DFT results

compound & space group & method & result \\
\hline
Cu3O4 & Fd-3m & DFT (PBEsol) & unit cell volume 551.0 Å³; number of formula units Z 8 \\
Zr$_{6}$CN$_{3}$ & #146 & r2SCAN meta-GGA & unit cell volume (hexagonal axes, Z = 3) 441.5 Å³ \\